Simulation summary

At the r²SCAN level, MgHfCo2 [No. 225] shows a Hf-5d N(EF) per eV per Hf atom of 0.40 and a Co-3d N(EF) per eV per Co atom of 0.27. According to r2SCAN+rVV10, CsGeH3 [No. 11] has an atomic volume of 20.8 Å3/atom. According to r2SCAN + spin-orbit coupling, Mn2FeNiN [P4/mmm] has an orbital contribution to the Ni magnetic moment with spins oriented along the c axis of 0.071 μB and an orbital contribution to the N magnetic moment with spins oriented along the c axis of -0.002 μB. According to r2SCAN+rVV10, P6222 NbSi2(0001) on P63/mmc BN(0001) has a shortest film–substrate distance of 2.97 Å and an interface dipole potential step ΔV of 0.55 eV. At the r2SCAN+rVV10 level, U2Se3S [No. 12] shows an electron effective mass of 7.40 m_e. At the r²SCAN level, YRh3Ge2 [No. 191] shows a shear modulus of 94.9 GPa, a Young's modulus E of 241 GPa, a Poisson's ratio of 0.27, a mass density of 8.95 g/cm³, a bulk modulus (K) of 171 GPa and a universal elastic anisotropy index of 0.08. According to r²SCAN, CsNaLiGaAs2 [No. 57] has an atomic volume of 25.3 Å3/atom. At the r²SCAN level, Hf2TiGa [No. 123] shows a real part of the dielectric constant at a wavelength of 633 nm of -6.8 and an imaginary dielectric function ε2(633 nm) of 26. At the r2SCAN+rVV10 level, a-Si0.56Mg0.32Y0.12O1.62 (remark: a learned potential made the glass; this method failed its lab check; its conductivities tend to be low) shows a κAF at 100 K of 0.443 W m-1 K-1, a κAF at 150 K of 0.625 W m-1 K-1, a κAF at 200 K of 0.749 W m-1 K-1, a κAF at 250 K of 0.836 W m-1 K-1, a κAF at 400 K of 0.983 W m-1 K-1 and a κAF at 500 K of 1.03 W m-1 K-1. At the r2SCAN+U shifted to the HSE06 gap level, InGeMoO6 [No. 102] shows a refractive index n (λ → ∞) of 2.31, an ion-clamped dielectric constant of 5.34, an index of refraction at 589 nm of 2.46, an optical anisotropy Δn in the long-wavelength limit of 0.068, a birefringence Δn at 589 nm of 0.062 and an E_onset (direct absorption, α = 1/μm) of 2.69 eV. At the HSE level, C5H5NOS [No. 33] shows a calculated bandgap of 3.96 eV. At the r2SCAN+rVV10 with HSE06 band edges level, Cr on W's site in W3Te2Se4 [P-6m2] (site 1a at 0 0 0) (remark: further charges may be stable) shows a spectral width of the emission at T = 300 K (e⁻ capture, initial q = +1) of 0.23 eV. According to r²SCAN, Ti3MoCo2Si3 [Amm2] has a DOS within ~0.2 eV of EF of 0.542 states/eV per atom. At the r2SCAN+rVV10 level, Cs3Au2Br7 [No. 139] shows an average Bader volume of Cs of 37.8 Å3, an average Bader volume of Au of 19.8 Å3 and an average Bader volume of Br of 34.9 Å3. According to r²SCAN, InTaO3 [No. 12] has a ΔEf of -2.42 eV per atom. At the r²SCAN level, SrAgGeNbO6 [No. 146] shows an atomic volume of 11.6 Å3/atom. According to MVS, CoPd2CuSn4 [No. 156] (cell parameters taken from CoAu2CuSn4) has a DOS within ~0.2 eV of EF of 0.589 states/eV per atom. According to RS-DDH, Ga2Al5As5P2 [No. 160] has a calculated bandgap of 2.07 eV. According to r²SCAN, ZnGaAlSe4 [I-4] has a B0 of 44 GPa. At the r²SCAN level, MgSn(AsO4)2 [No. 12] (calculated at 300 K) shows a κph of 8.9 W m-1 K-1, a κL (isotopically pure) of 8.9 W m-1 K-1, a κ_lat (grain size 100 nm) of 5.8 W m-1 K-1, a thermal diffusivity α (lattice only) of 3.7 mm²/s, an isochoric heat capacity per unit volume of 2.41 MJ/(m³ K) and a heat-capacity-weighted phonon–phonon linewidth in per cent of frequency of 1.6. At the HSE06 + spin-orbit coupling level, conduction electrons in Ba3Te2Se [No. 71] shows a Seebeck coefficient at 300 K and a carrier concentration of 1e+18 cm⁻³ of -489 μV/K, a Seebeck coefficient at 300 K and a carrier concentration of 1e+19 cm⁻³ of -294 μV/K, a Seebeck coefficient at 300 K and a carrier concentration of 1e+20 cm⁻³ of -120 μV/K and a Seebeck coefficient at 300 K and a carrier concentration of 1e+21 cm⁻³ of -30 μV/K. At the r2SCAN+rVV10 and r2SCAN level, MoSeS [P-6m2] shows a frequency of the strongest Raman-active phonon of 247 cm-1, an area percentage of the strongest Raman peak of 43, a scattering efficiency of the most intense Raman band of 2600 ×10⁻⁹ per cm per sr, a total Raman scattering efficiency S of 6100 ×10⁻⁹ per cm per sr and a directionally averaged high-frequency permittivity of 12.49. According to r²SCAN, a neutral nitrogen vacancy defect (next to 4 Ti) in HfTi2N4 [No. 63] (42-site supercell) has a DOS within ~0.4 eV of EF of 0.099 states/eV per atom. At the r²SCAN level, NaBa3BiO6 [No. 167] shows an average on-site force constant of Na of 55 N/m, an average on-site force constant of Ba of 103 N/m, an average on-site force constant of Bi of 459 N/m and an average on-site force constant of O of 118 N/m.